Task: estimate the LDA result for ZrCu2Ga (Fm-3m, cubic).
Answer: electronic density of states near the Fermi level (within about 0.2 eV) 0.288 states/eV per atom and mean Fermi velocity ⟨vF⟩ 7.595 10⁵ m/s

Task: estimate the PBEsol result for TiGa2F8 (C2/m).
Answer: incompressibility 52 GPa

Q: What does r2SCAN give for ScZr2Mn9 (C2, monoclinic)?
A: The ⟨q_Bader⟩(Sc) is 1.56 e, the ⟨q_Bader⟩(Zr) is 1.23 e and the ⟨q_Bader⟩(Mn) is -0.45 e.

Q: What does r2SCAN give for Ti6CoSn2 (P-62m, hexagonal) (remark: With all its spins parallel, the crystal lies 30 meV per spin above this order in r2SCAN, which is far less than in the model. So its spins don't follow the model, and none of these values can be relied on)?
A: The Curie–Weiss temperature is -444 K.

Q: What does r2SCAN+rVV10 give for Ba3Bi2S7 (C2/m, monoclinic)?
A: The 44 component of the elastic stiffness tensor in Voigt notation is 14.9 GPa, the 55 component of the elastic stiffness tensor in Voigt notation is 19.6 GPa, the 66 component of the elastic stiffness tensor in Voigt notation is 17.6 GPa, the 15 component of the elastic stiffness tensor in Voigt notation is -4.5 GPa, the 25 component of the elastic stiffness tensor in Voigt notation is 0.2 GPa and the 35 component of the elastic stiffness tensor in Voigt notation is -1.3 GPa.

Task: estimate the r2SCAN result for Ca2Cu3O5 (Cmmm, orthorhombic).
Answer: average electron effective mass 2.50 m_e

Task: estimate the PBEsol result for C substituting for N (C_N) (site 2 of 3) in Sc4In3N7 (R3, rhombohedral) (1 out of 14).
Answer: calculated max. energy gap near EF 1.467 eV and calculated energy gap between occupied and unoccupied states 0.000 eV

Task: estimate the PBEsol result for AgPtB (P-3m1, trigonal) (uniaxial strain ∥ [11-20]: -3%, transverse dimensions constant) (remark: doubtful: the cells may differ in a second way, such as a distortion that only some of them made, so their differences needn't come from the stated change).
Answer: electronic density of states near the Fermi level (within about 0.4 eV) 0.367 states/eV per atom

Q: What does r2SCAN+rVV10 give for Be2Sn2As3P (C2)?
A: The modulus of elasticity in shear is 49 GPa and the elastic modulus is 120 GPa.

Task: estimate the r2SCAN result for PZT 50/50 (Pb2ZrTiO6) (Cc, monoclinic).
Answer: density 7.89 g/cc

Q: What does r2SCAN give for YScO3 (Pnma)?
A: The 44 component of the elastic stiffness tensor in Voigt notation is 83.7 GPa, the 55 component of the elastic stiffness tensor in Voigt notation is 87.2 GPa and the 66 component of the elastic stiffness tensor in Voigt notation is 107 GPa.

Q: What does derived from the RPA on the spins' coupling (on r2SCAN+U's orbitals) give for Cr2Ru2O11 (R32, rhombohedral)?
A: The RPA energy of the ferromagnetic state relative to the most stable antiparallel order is 380 meV per magnetic atom.

Task: estimate the r2SCAN+rVV10 with HSE06 band edges result for the Sc vacancy (V_Sc) in Sr3ScP3 (P21/c, monoclinic) (growth conditions giving the lowest defect formation energy).
Answer: ΔHf (EF = E_VBM + Eg/2) 3.01 eV

Task: estimate the r2SCAN result for Li3Mn2Ga2Te7 (C2, monoclinic).
Answer: magnetic moment per atom 0.64 μB per atom

Q: What does r2SCAN with HSE06 band edges give for the Ge(111)–PdSn4 interface (remark: this method failed its lab check)?
A: The n-SBH is 0.72 eV and the p-SBH is -0.07 eV.

Task: estimate the r2SCAN+U result for AgNiPdO4 (Imma, orthorhombic).
Answer: 11 component of the elastic stiffness tensor in Voigt notation 162 GPa, 12 component of the elastic stiffness tensor in Voigt notation 111 GPa, 13 component of the elastic stiffness tensor in Voigt notation 125 GPa, 22 component of the elastic stiffness tensor in Voigt notation 250 GPa, 23 component of the elastic stiffness tensor in Voigt notation 158 GPa and 33 component of the elastic stiffness tensor in Voigt notation 188 GPa

Task: estimate the LAK result for Ti2FeIr2PdAl2 (P-4m2, tetragonal) (remark: doubtful: it includes the strain energy of another functional's geometry).
Answer: formation energy -0.82 eV per atom

Q: What does r2SCAN give for SrCuSn6 (P4/mmm)?
A: The principal component of the electric field gradient at the strontium site is 3.45 ×10²¹ V/m², the (Vxx − Vyy)/Vzz at the Sr site is 0.00, the modulus of the strontium nuclear quadrupole coupling e²Qq/h is 25.4 MHz, the maximum strontium nuclear quadrupole resonance (NQR) frequency is 4.24 MHz, the principal component of the electric field gradient at the copper site is -0.21 ×10²¹ V/m² and the (Vxx − Vyy)/Vzz at the Cu site is 0.00.

Q: What does r2SCAN+rVV10 shifted to the HSE06 gap give for Ba3Sr3As4P2 (P-62m, hexagonal)?
A: The RI (long-wavelength limit) is 2.69, the ion-clamped dielectric constant is 7.24, the index of refraction at 589 nm is 3.31, the Δn(λ → ∞) is 0.479, the optical anisotropy Δn (589 nm) is 1.089 and the photon energy at which the direct absorption coefficient reaches 1 μm⁻¹ is 1.70 eV.

Task: estimate the r2SCAN+U result for Mg(VO)2(PO4)2 (C2/m).
Answer: B/G 2.22, longitudinal wave velocity 7.51 km s⁻¹, transverse elastic wave velocity vt 3.98 km s⁻¹, vm 4.45 km s⁻¹, Debye temp. 584 K and minimum lattice contribution to the thermal conductivity 1.7 W/mK

Task: estimate the r2SCAN result for Pb6(BP4O16)(PO4) (P-4, tetragonal).
Answer: P 3p electron count per atom (filled states) 1.1, centroid of the occupied P 3p PDOS (E_VBM = 0) -5.10 eV, O 2p electron count per atom (filled states) 5.0 and centroid of the occupied O 2p PDOS (E_VBM = 0) -2.89 eV

Q: What does r2SCAN+D4 give for the (001) facet of R-116 (C2F6) (C2/m, monoclinic)?
A: The E_surf is 0.06 J/m2.

Q: What does r2SCAN give for BaRuIrP2 (I-4m2, tetragonal) (remark: metallic, and in good metals electrons carry most of the heat)?
A: The B/G is 1.87, the longitudinal wave velocity is 4.70 km s⁻¹, the transverse elastic wave velocity vt is 2.63 km s⁻¹, the vm is 2.92 km s⁻¹, the Debye temp. is 320 K and the minimum lattice contribution to the thermal conductivity is 0.75 W/mK.

Task: estimate the r2SCAN result for Ca2Au4ZnGe3 (P-4m2).
Answer: Au 5d electron count per atom (filled states) 9.6, band center ε_5d − EF of occupied Au states -5.23 eV, Zn 3d electron count per atom (filled states) 10, band center ε_3d − EF of occupied Zn states -7.65 eV, Ge 4s electron count per atom (filled states) 1.7 and band center ε_4s − EF of occupied Ge states -8.81 eV

Q: What does r2SCAN+rVV10 with HSE06 band edges give for a film of tetragonal PbTiO3(100) on antifluorite Na2O(110)?
A: The valence band offset of PbTiO3 with respect to Na2O is 0.891 eV and the conduction band offset of PbTiO3 with respect to Na2O is 0.156 eV.

Task: estimate the r2SCAN with HSE06's shift result for a-Si0.53C0.3N0.07H0.1 (ρ = 2.502 g/cm³) (remark: a learned potential made the glass; this method failed a lab check: refractive index).
Answer: index of refraction at 633 nm 3.023

Task: estimate the r2SCAN result for Zr2Ni6Ga (P-3m1, trigonal).
Answer: interband part of Im ε(ω) at a photon energy of 0.5 eV 77, interband part of Im ε(ω) at a photon energy of 0.75 eV 55, interband part of Im ε(ω) at a photon energy of 1 eV 40, interband part of Im ε(ω) at a photon energy of 1.25 eV 35, interband part of Im ε(ω) at a photon energy of 1.5 eV 35 and interband part of Im ε(ω) at a photon energy of 2 eV 25

Q: What does r2SCAN give for Hf2TiNiPd3As4 (Pm, monoclinic)?
A: The formation energy is -0.81 eV per atom.

Q: What does HSE06+D3 give for carbon disulphide (CS2) (P42/mnm, tetragonal)?
A: The calculated Eg (direct) is 4.053 eV.

Q: What does r2SCAN give for Ti5Ir3 (P4/mmm, tetragonal) (remark: metallic, and in good metals electrons carry most of the heat)?
A: The κel at 300 K from the Wiedemann–Franz relation is 15 W/mK, the B/G is 2.65, the longitudinal wave velocity is 5.19 km s⁻¹, the transverse elastic wave velocity vt is 2.60 km s⁻¹, the vm is 2.92 km s⁻¹, the Debye temp. is 351 K and the minimum lattice contribution to the thermal conductivity is 0.94 W/mK.

Task: estimate the r2SCAN+rVV10 result for K3PmY2S6 (C2/m, monoclinic).
Answer: energy separation between the two highest valence bands 0.00 eV

Task: estimate the r2SCAN result for Zr6SnBi (Amm2).
Answer: σ_abs/V for a small spherical nanoparticle in water at λ = 400–700 nm 14 μm²/μm³ and σ_abs/V for a small spherical nanoparticle in water at λ = 700–1350 nm 4.8 μm²/μm³